DFT results

1. Ga₄HgSb₄Te [R3m], C_{Sb} center, site 3a at 0 0 0.85, in the growth that favours it most: r2SCAN+rVV10 with HSE06 band edges midgap formation energy 2.58 eV
2. Sr6Pt(CN2)2N3 [P21212]: HSE06 hybrid DFT max. abs. magnetic moment per Pt atom (within atomic spheres) 0.32 μ_B, max. abs. magnetic moment per N atom (within atomic spheres) 0.24 μ_B
3. CH₃CoNa₃O₇P₂ [P2₁/m]: r2SCAN+rVV10 hull distance 74 meV per atom, atomization energy per atom 4.67 eV per atom, volumetric mass density 2.74 g/cc
4. MgCuK₂Br₅ [Cmc2₁]: r2SCAN+rVV10 shifted to the HSE06 gap direct absorption onset at α = 1 μm⁻¹ 3.80 eV, calculated absorption onset energy minus bandgap 0.33 eV, direct absorption onset at α = 10 μm⁻¹ 6.15 eV, α_dir(589 nm) 0.00 per μm, η_max of an ideal 0.5 μm thick solar cell (direct transitions only) 0.6 %